Simulation summary

Within r²SCAN, La2CoRh3As4 in No. 115 is found to have an energy above hull of 33 meV/atom, a cohesive energy of 5.02 eV/atom, a states at Fermi level of 0.42 per eV per atom, an unenhanced Sommerfeld coefficient of 9.9 mJ/(mol K²) and a density of 8.52 g/cm³.

LaAu4Zn2 in I4/mmm was studied in r²SCAN, where its energy above hull equals 0.0 meV/atom, its cohesive energy equals 3.51 eV/atom, its states at Fermi level equals 0.41 per eV per atom, its unenhanced Sommerfeld coefficient equals 6.72 mJ/(mol K²), its density equals 13.19 g/cm³ and its formation energy with spin-orbit coupling equals -0.584 eV/atom.

Ta2RhGa3 in P63/mmc was studied in r²SCAN, where its energy above hull equals 44 meV/atom, its cohesive energy equals 5.42 eV/atom, its states at Fermi level equals 0.51 per eV per atom, its unenhanced Sommerfeld coefficient equals 7.14 mJ/(mol K²), its density equals 12.38 g/cm³ and its formation energy with spin-orbit coupling equals -0.440 eV/atom.

Within r²SCAN, NbPd6Bi in No. 123 is found to have an energy above hull of 36 meV/atom, a cohesive energy of 4.47 eV/atom, a states at Fermi level of 0.64 per eV per atom, an unenhanced Sommerfeld coefficient of 12.08 mJ/(mol K²), a density of 11.94 g/cm³ and a formation energy with spin-orbit coupling of -0.292 eV/atom.

Nb14SnSb in No. 65 was studied in r²SCAN, where its energy above hull equals 58 meV/atom, its cohesive energy equals 6.08 eV/atom, its states at Fermi level equals 0.86 per eV per atom, its unenhanced Sommerfeld coefficient equals 32.3 mJ/(mol K²), its density equals 8.70 g/cm³ and its formation energy with spin-orbit coupling equals -0.091 eV/atom.

Within r²SCAN, YRhGe3 in I4mm is found to have an energy above hull of 64 meV/atom, a cohesive energy of 4.89 eV/atom, a states at Fermi level of 0.27 per eV per atom, an unenhanced Sommerfeld coefficient of 3.25 mJ/(mol K²) and a density of 7.21 g/cm³.

Within r²SCAN, YRh2IrC in No. 123 is found to have an energy above hull of 68 meV/atom, a cohesive energy of 6.43 eV/atom, a states at Fermi level of 0.15 per eV per atom, an unenhanced Sommerfeld coefficient of 1.80 mJ/(mol K²), a density of 11.46 g/cm³ and a formation energy with spin-orbit coupling of -0.464 eV/atom.

Within r²SCAN, MgAlGe in No. 62 is found to have an energy above hull of 110 meV/atom, a cohesive energy of 3.14 eV/atom, a states at Fermi level of 0.24 per eV per atom, an unenhanced Sommerfeld coefficient of 1.68 mJ/(mol K²) and a density of 3.73 g/cm³.

Within r²SCAN+rVV10, B2 PbSe is found to have an energy above hull of 238 meV/atom, a cohesive energy of 3.33 eV/atom, a states at Fermi level of 0.31 per eV per atom, an unenhanced Sommerfeld coefficient of 1.46 mJ/(mol K²), a density of 9.09 g/cm³ and a formation energy with spin-orbit coupling of -0.338 eV/atom. Measurements on PbSe (Fm-3m) find a cohesive energy of 523 kJ/mol (heats of formation), a density of 8.3 g/cm³ and a formation enthalpy of -102.9 kJ/mol, or -0.5332 eV/atom (298 K).

Within r²SCAN, La2ZnN2 in No. 139 is found to have an energy above hull of 121 meV/atom, a cohesive energy of 4.90 eV/atom, a states at Fermi level of 0.34 per eV per atom, an unenhanced Sommerfeld coefficient of 4.05 mJ/(mol K²) and a density of 6.83 g/cm³.

CaAuAl6 in P4/mmm was studied in r²SCAN, where its energy above hull equals 18 meV/atom, its cohesive energy equals 3.70 eV/atom, its states at Fermi level equals 0.15 per eV per atom, its unenhanced Sommerfeld coefficient equals 2.88 mJ/(mol K²), its density equals 4.19 g/cm³ and its formation energy with spin-orbit coupling equals -0.338 eV/atom.

V4CrAl in No. 10 was studied in r²SCAN, where its energy above hull equals 125 meV/atom, its cohesive energy equals 4.35 eV/atom, its states at Fermi level equals 0.79 per eV per atom, its unenhanced Sommerfeld coefficient equals 11.10 mJ/(mol K²) and its density equals 5.81 g/cm³.